With r2SCAN with HSE06 band edges, we obtain for Ho at the Ca position (Ho_Ca) in calcium selenogallate (Fddd, #70) (Wyckoff site 8a, (x, y, z) = (0.12, 0.12, 0.12), atomic chemical potentials minimizing the defect formation energy) a formation energy at the VBM for charge state +1 of -0.96 eV.

With r2SCAN+rVV10, we obtain for Cs4NdAc3S8 (R-3m, #166) a ΔE(VB1–VB2) of 0.00 eV.

Calculations on MnCmO3 (Pnma, #62) with HSE yield a largest absolute local magnetic moment on Cm (within atomic spheres) of 6.42 Bohr magnetons and a highest Mn on-site moment magnitude within atom-centered spheres of 3.33 Bohr magnetons.

With HSE, we obtain for palladium nitrate (P21/c, #14) a computed monolayer energy gap of 3.66 eV.

With r²SCAN, we obtain for MnAlSi (I4mm, #107) a Fröhlich coupling constant α for holes of 0.529, an E_bind of the hole polaron of 31 meV, a polaron effective mass m_p* (holes) of 1.4 m0 and a mean longitudinal optical phonon energy of 58 meV.

Calculations on Cs2KMnCl6 (I4/mmm, #139) with r2SCAN+U+rVV10 yield an electron band mass of 1.60 m0.

Calculations on Ca14Zn4Al12O35 (F23, #196) with HSE yield a computed smallest direct band-gap energy E_g,dir of 0.60 eV and a computed band gap including spin-orbit coupling of 0.40 eV.

Calculations on K2NaGaSb2 (Ibam) with r2SCAN+rVV10 yield a formation energy relative to the convex hull of 0.0 meV atom⁻¹, a cohesive energy of 2.50 eV/atom, a crystal density of 3.59 g/cc and a ΔH_f (incl. SOC) of -0.563 eV/atom.

Calculations on monoclinic sodium carbonate with r²SCAN yield a hole effective mass along the b axis of 2.0 m0, a hole effective mass m_h* at 8° from [100] of 3.0 m0 and an effective mass of holes at 8° to the ab-plane normal of 37 m0.

With r²SCAN, we obtain for Cu5Al (Amm2, #38) an average QTAIM charge of Cu of -0.29 e and an average QTAIM charge of Al of 1.45 e.

With r2SCAN+rVV10, we obtain for SrY2Se4 (Cmcm, #63) an atomic volume of 28 Å³ per atom.

Calculations on LaFePdSb2 (P4/nmm, #129) with TASK yield a computed band-gap energy of 0.0 eV.